Computed values

## Sr4IrIn [C2/c]
r2SCAN meta-GGA results
⟨ε<sub>2</sub>^inter⟩ (λ = 800–2500 nm): 31.0
volume-normalized absorption cross-section of a small spherical particle in water, averaged over λ = 700–1350 nm: 7.1 μm² per μm³
volume-normalized absorption cross-section of a small spherical particle in water, averaged over λ = 400–700 nm: 31.7 μm² per μm³

## NiAuGe<sub>2</sub> [P-3m1]
r2SCAN meta-GGA results
⟨ε<sub>2</sub>^inter⟩ (λ = 800–2500 nm): 39.6
volume-normalized absorption cross-section of a small spherical particle in water, averaged over λ = 700–1350 nm: 3.49 μm² per μm³
volume-normalized absorption cross-section of a small spherical particle in water, averaged over λ = 400–700 nm: 15.7 μm² per μm³